Simulation summary

Q: What does DFT (PBEsol) give for SnSi2 [P3m1]?
A: The entropy S at T = 298.15 K is 83.16 J/(mol K).

Q: What does PET-OMAD-S (machine-learned potential) give for hcp silver (Ag)?
A: The entropy S at T = 298.15 K is 41.67 J/(mol K).
In the lab, Ag (Fm-3m) shows a standard entropy of 10.2 cal/(mol K) (298 K, heat capacity integration).